* cadmium indium selenide [No. 121]: r²SCAN + SOC split-off energy Δso 0.36 eV, valence-band spin splitting 0.00 meV, SOC-induced conduction-band spin splitting 0.00 meV, conduction-band spin-splitting constant α 0.06 eV Å
* Sr2BaO3 [No. 164]: r²SCAN + SOC split-off energy Δso 0.16 eV, valence-band spin splitting 0.00 meV, valence-band linear Rashba/Dresselhaus spin-splitting coefficient 0.00 eV Å, SOC-induced conduction-band spin splitting 0.00 meV, conduction-band spin-splitting constant α 0.00 eV Å